[phonons alone in r²SCAN, at 300 K] YCuZn₁₂ in Fm-3c, spin-orbit: if heavy: phonon-limited resistivity at 300 K in r2SCAN, with any correction for spin-orbit coupling = 16.95 μΩ cm, mean free path of electrons at 300 K in r2SCAN, with any correction for spin-orbit coupling = 19.6 nm